Ba$_2$Sn$_6$Bi (P$\bar{3}$m1, #164) | r²SCAN | enthalpy of formation -0.40 eV/atom